Computed values

compound, space group, case, functional, remark, result
Ag5Fe2F12, C2/m, -, r2SCAN+U, -, E_above_hull 52 meV atom⁻¹; calculated density 5.31 g/cm^3
Ag2CuAsO4, P1, -, r2SCAN shifted to the HSE06 gap, -, refractive index at 59° from [001] at a wavelength of 589 nm 2.28; refractive index at 589 nm for light polarized at 33° to b 2.35; refractive index for 589 nm light polarised at an angle of 49° to the a-axis 2.66
ordered Hf0.5Ti0.5GeO4, "I-4, #82", -1.6% biaxial strain in the (001) plane, WC, -, E(ε) − E(0) 8.269 meV atom⁻¹; mean in-plane stress σ_∥ (positive = tensile) -8.375 GPa
AgGa2AsSe2, I-4m2, -, r2SCAN+rVV10, -, percent a-axis strain at 1% volumetric strain 0.36; per cent change in c-axis length for a unit-cell volume change of 1 per cent 0.28
MgZr5Ru6, Immm, -, r²SCAN, -, bulk modulus B_0 185 GPa
V4GaGeC2, P-6m2, -, PBEsol, -, bulk modulus B_0 196 GPa
CuMoF6, "R-3, #148", -, LDA, -, calculated electronic band gap 0.00 eV
La2GeRuO8, "C2, #5", -, r²SCAN, -, "rate of change of the band gap with pressure -2.0 meV/GPa; calculated change in band gap per unit volumetric strain 0.26 eV; calculated direct band gap deformation potential ∂E_g,dir/∂ln V 0.27 eV; d ln M/d ln V 0.13; bulk modulus 133 GPa"
Y2CrPt3Ge4, "P-4m2, #115", -, r²SCAN, -, average Bader volume of Y 15.5 Å^3; average Bader volume of Cr 12.7 Å^3; average Bader volume of Pt 23.9 Å^3; average Bader volume of Ge 16.8 Å^3
SrLaAuTe3, "Cmcm, #63", -, r2SCAN+rVV10, -, elastic tensor component C11 82.6 GPa; elastic tensor component C12 30.4 GPa; elastic tensor component C13 18.1 GPa; elastic tensor component C22 58.6 GPa; elastic tensor component C23 29.1 GPa; elastic tensor component C33 67.7 GPa
barium metaniobate, "C2/m, #12", at 600 K, r²SCAN, -, median mean free path of heat carriers 2.7 nm; median v_g of heat-carrying phonons 2.7 km/s; median τ of heat-carrying phonons 1.2 ps
NpPtGa5, P4/mmm, -, r²SCAN, -, closest Pt–Ga contact distance 2.57 angstrom; distance between nearest gallium atoms 2.78 angstrom; closest Np–Ga contact distance 2.98 angstrom
amorphous Al oxynitride with 43% N, -, -, r2SCAN+rVV10, a learned potential made the glass, average Born effective charge of Al 2.66 e; average Born effective charge of N -2.31 e; average Born effective charge of O -2.03 e
RhPt2Ge4, R-3m, -, r²SCAN, -, average Bader charge of Rh -0.42 e; average Bader charge of Pt -0.87 e; average Bader charge of Ge 0.54 e
Sc4RhPd2, R-3m, -, r²SCAN, -, width of the hyperbolic frequency range 0.00 eV; mean imaginary dielectric constant ε₂ due to interband transitions at wavelengths of 800 to 2500 nm 38
UOs2, "P6_3/mmc, #194", -, r²SCAN, -, bulk modulus B_0 229 GPa